Simulation summary

## InMgNiPd (#216)
PET-OMat-S (machine-learned potential) results
cell volume (Z = 4): 256.1 Å³

## FeKO6Y2 (#148)
r²SCAN results
cell volume (hexagonal axes): 416.6 Å³
number of atoms in the cell: 30
volume per atom: 13.89 Å³

## tetragonal Si2W (#139)
GGA-PBEsol results
cell volume (Z = 2): 80.27 Å³

## Sr2CN2O (R-3m)
GGA-PBEsol results
cell volume (hexagonal axes, 18 atoms): 297.7 Å³
volume per atom: 16.54 Å³

## AlN2W (#156)
r2SCAN+D3(BJ)-ATM results
cell volume (16 atoms): 152.7 Å³

## BiLi3Te4 (#139)
r²SCAN results
cell volume (16 atoms): 436.6 Å³

## KNaAsH (P3m1)
GGA-PBEsol results
cell volume: 95.13 Å³
number of atoms in the cell: 4

## MgO4Sr3 (#221)
optB88-vdW results
cell volume: 127.2 Å³
number of atoms in the cell: 8

## CrCs3F5 (#127)
r2SCAN+U results
cell volume: 393.8 Å³
number of formula units Z: 2

## Ga2Te3 (R-3m)
LDA results
cell volume (hexagonal axes, Z = 3): 380.9 Å³

## AsHLa2O2 (#63)
r2SCAN+D4 results
cell volume: 429.1 Å³
number of formula units Z: 4
volume per atom: 17.88 Å³

## cubic perovskite GeI3Na
GGA-PBEsol results
cell volume (Z = 1): 190.6 Å³

## O4TiV (#119)
r²SCAN results
cell volume (12 atoms): 133.1 Å³

## CdSe2Te2Zn3 (#25)
LDA results
cell volume (8 atoms): 205.3 Å³

## W2IrRu (P4/mmm)
optB88-vdW results
cell volume: 60.62 Å³
number of atoms in the cell: 4

## LaZrP2 (R-3m)
GGA-PBEsol results
cell volume (hexagonal axes, 12 atoms): 259.5 Å³

## Cu2InMg4 (#166)
r²SCAN results
cell volume (hexagonal axes): 391.5 Å³
number of formula units Z: 3
volume per atom: 18.64 Å³

## Cd2CuO8P2 (#2)
r2SCAN+U results
cell volume: 164.3 Å³
number of formula units Z: 1
volume per atom: 12.64 Å³

## normal spinel Fe2O4Zn
r2SCAN+U results
cell volume (56 atoms): 603.1 Å³

## D0a NbPt3
r²SCAN results
cell volume: 125.1 Å³
number of atoms in the cell: 8

## Tl3PS4 (Pnma)
r2SCAN+D4 results
cell volume (Z = 4): 874.9 Å³

## Au4CuSi (Cmmm)
r²SCAN results
cell volume: 190.6 Å³
number of formula units Z: 2

## Ba4O5Sr (#87)
r²SCAN results
cell volume: 409.2 Å³
number of formula units Z: 2

## Au3Mg2MnSb3 (#119)
r²SCAN results
cell volume: 403.6 Å³
number of formula units Z: 2
volume per atom: 22.42 Å³